Computed values

At the r2SCAN+rVV10 shifted to the HSE06 gap level, C16H16ClNO2 (P-1) shows a direct optical absorption onset E_onset at 1 μm⁻¹ of 3.67 eV, a calculated energy difference ΔE (absorption onset minus band gap) of 0.03 eV, a direct optical absorption onset E_onset at 10 μm⁻¹ of 3.90 eV, a direct-transition absorption coefficient α(589 nm) of 0.00 per μm and a theoretical maximum power conversion efficiency of a 0.5 μm thick solar cell from direct absorption of 0.7 %.

According to r2SCAN+U shifted to the HSE06 gap, the cobalt platinum fluoride CoPtF6 (R-3) has a direct optical absorption onset E_onset at 1 μm⁻¹ of 3.62 eV, a calculated energy difference ΔE (absorption onset minus band gap) of 0.12 eV, a direct optical absorption onset E_onset at 10 μm⁻¹ of 3.77 eV, a direct-transition absorption coefficient α(589 nm) of 0.00 per μm and a theoretical maximum power conversion efficiency of a 0.5 μm thick solar cell from direct absorption of 0.8 %.

According to r2SCAN shifted to the HSE06 gap, NaSc(BH4)4 (Cmcm) has a direct optical absorption onset E_onset at 1 μm⁻¹ of 6.55 eV, a calculated energy difference ΔE (absorption onset minus band gap) of 0.16 eV, a direct optical absorption onset E_onset at 10 μm⁻¹ of 6.63 eV, a direct-transition absorption coefficient α(589 nm) of 0.00 per μm and a theoretical maximum power conversion efficiency of a 0.5 μm thick solar cell from direct absorption of 0.0 %.